According to r2SCAN, WBa3B2O9 in P1 has a magnetic moment of 0.00 μB per formula unit.
At the r2SCAN+U level, MgMnB2O6 in R-3 shows a magnetic moment of 0.00 μB per formula unit.
According to r2SCAN+rVV10, BiIn2P in I-42d has a magnetic moment of 0.00 μB/formula unit.
At the r2SCAN level, Bi2FeZr6 in P-62m shows a net magnetic moment of 0.00 μB per formula unit.
At the r2SCAN level, AlTh2H4 in I4/mcm shows a magnetic moment of 0.00 μB per formula unit.
According to HSE06+D3, wurtzite GeSi has a total spin moment of 0.00 μB/formula unit.
According to r2SCAN, CrFeGe3 in P-4c2 has a net moment of 2.02 μB/formula unit.
At the HSE06 level, CaMnFeSi2 in I-4m2 (remark: other calculations of this phase find no net moment) shows a magnetic moment of 5.61 μB per formula unit.